When GeOS in R-3 is calculated with r2SCAN, the magnetization M is 0.00 μ_B/atom.

When W5Zn3N8 in R3m is calculated with r2SCAN, the magnetization M is 0.13 μ_B/atom.

When TaB4 in P4/mbm is calculated with PBE, the formation energy from the elements is 0.15 eV per atom.

Experimentally, CdC2N2 (P-43m) has a density of 2.23 g/cm³ (cubic). We ran r2SCAN on cubic CdC2N2 in P-43m and found that its mass density is 2.07 g/cm^3, its energy relative to competing phases is 355 meV per atom and its cohesive energy per atom is 4.84 eV per atom.

When TiNF in P4/nmm is calculated with r2SCAN+rVV10, the magnetization M is 0.00 μ_B/atom.

When In2GaN3 in P-3m1 (+3% biaxial strain in the (0001) plane) is calculated with r2SCAN (remark: without LO-TO splitting), the top zone-centre optical mode is 545 cm^-1.

When LuSbO4 in P2_1/c is calculated with PBE, the formation energy from the elements is -2.28 eV per atom.

When SnGeSeTe in R3m (+0.5% (11-20) biaxial strain) is calculated with PBE, the energy difference ΔE with respect to the unstrained lattice is 0.223 meV per atom and the half-trace of the in-plane stress tensor (compression negative) is 0.330 GPa.